[r²SCANh] Cs2LiBiCl6 in Fm-3m: volume = 29.5 Å³ per atom
[r2SCAN] Sr2PtAg in P2_1/m: Sr 4d projected DOS at the Fermi level (states/eV per Sr atom) = 0.37, Pt 5d projected DOS at the Fermi level (states/eV per Pt atom) = 0.10, Ag 4d projected DOS at the Fermi level (states/eV per Ag atom) = 0.020